At the r2SCAN+U level, Fe₂ZnO₄ [Imma] shows a net magnetic moment of 0.00 μB per atom.